Calculated properties

DFT (r2SCAN) predicts that Al2Fe2IrMn2Pt (space group P-4m2) has a hull distance of 108 meV atom⁻¹, a cohesion energy of 4.95 eV/atom, a density of states at the Fermi energy of 0.41 per eV per atom, a γ_band of 7.76 mJ/(mol K²), a volumetric mass density of 10.16 g/cm^3 and a SOC-corrected formation energy of -0.472 eV/atom. DFT (r2SCAN) predicts that Al3Ga2Zn2 (space group C2/m) has a hull distance of 69 meV atom⁻¹, a cohesion energy of 2.70 eV/atom, a density of states at the Fermi energy of 0.34 per eV per atom, a γ_band of 5.60 mJ/(mol K²) and a volumetric mass density of 5.24 g/cm^3.